First-principles data

Within r2SCAN+rVV10, Pbcn Mo2C(010) on R3m InGaZnO4(11-20) is found to have a shortest distance across of 2.06 Å and an interface dipole of 0.45 eV.
Within r2SCAN+rVV10, a film of cubic erbium arsenide (100) on cubic aluminum arsenide (100) is found to have a shortest distance across of 2.78 Å and an interface dipole of -1.28 eV.
a film of cubic tantalum (111) on triclinic In4Sn3O12 (001) was studied in r2SCAN+rVV10, where its shortest distance across equals 1.96 Å and its interface dipole equals -0.99 eV.
Within r2SCAN+rVV10, a film of titanium disilicide (111) [Fddd] on tetragonal tin dioxide (100), coincidence cell 2 is found to have a shortest distance across of 1.62 Å and an interface dipole of -1.57 eV.
a film of tetragonal iron platinum (001) on cubic lead selenide (100) was studied in r2SCAN+rVV10, where its shortest distance across equals 2.41 Å.
Within r2SCAN+rVV10, I41/amd Mo2N(001) on F-43m CdSe(100) is found to have a shortest distance across of 2.65 Å and an interface dipole of -2.34 eV.
a film of cubic copper (100) on orthorhombic barium metaniobate (010) was studied in r2SCAN+rVV10, where its shortest distance across equals 1.97 Å and its interface dipole equals 0.717 eV.
Within r2SCAN+rVV10, Fm-3m Au(110) on I-42m Cu2ZnSiTe4(110), fit 3 is found to have a shortest distance across of 2.59 Å and an interface dipole of -0.175 eV.